DFT results

[DFT-PBEsol] NiPd5Fe2 [I4/mmm]: unit-cell volume (Z = 2) = 216.3 Å³
[r2SCAN+rVV10] MgB₂O₄ [C2/c, no. 15]: unit cell volume = 267.4 Å³, number of atoms in the cell = 28
[DFT (r2SCAN)] Bi2GaSe4Cl [C2/m]: cell volume V (Z = 2) = 424.8 Å³, volume per atom = 26.55 Å³
[MACE-MPA-0 (machine-learned potential)] MnRhCoSi [F-43m]: unit-cell volume = 198.3 Å³, number of formula units Z = 4
[MS0] CdTiTeO6 [P312]: cell volume (Z = 1) = 112.9 Å³
[MACE-MPA-0 (machine-learned potential)] Sn₃Te [P4/mmm, no. 123]: unit cell volume = 122.1 Å³, number of atoms in the cell = 4
[PET-OMat-S+D3(BJ) (machine-learned potential)] CsTl2NbTe4 [I-42m]: cell volume (16 atoms) = 611.9 Å³
[r2SCAN+rVV10] AsTeI [C2/m, no. 12]: unit cell volume = 383.0 Å³, number of formula units Z = 4
[DFT-PBEsol] AuSnSb [P3m1, no. 156]: unit cell volume (3 atoms) = 73.13 Å³
[PET-MAD-S 1.6 (machine-learned potential)] Al₁₀Sb₅PAs₄ [P1, no. 1]: unit cell volume = 515.8 Å³, number of formula units Z = 1, volume per atom = 25.79 Å³
[PET-MAD-S 1.6 (machine-learned potential)] HgPbSnSe₃ [P3m1, no. 156]: cell volume V = 161.0 Å³, number of formula units Z = 1, volume per atom = 26.83 Å³
[r2SCAN+D3(BJ)] chalcopyrite CuInSe₂ [I4̄2d, no. 122]: unit-cell volume = 386.6 Å³, number of atoms in the cell = 16
[vdW-DF-cx] orthorhombic GdAlO₃: conventional cell volume (Z = 4) = 207.6 Å³, volume per atom = 10.38 Å³
[PET-OMat-S (machine-learned potential)] ordered PbHf₀.₅Ti₀.₅S₃ [Amm2, no. 38]: cell volume V (20 atoms) = 494.1 Å³
[PET-MAD-S 1.6 (machine-learned potential)] Zr₃Ir₂RhIn₃ [P6̄2m, no. 189]: volume of the unit cell = 168.9 Å³, number of atoms in the cell = 9
[HSE03] chalcopyrite ZnSiP₂ [I4̄2d, no. 122]: volume of the conventional unit cell = 306.2 Å³, number of atoms in the cell = 16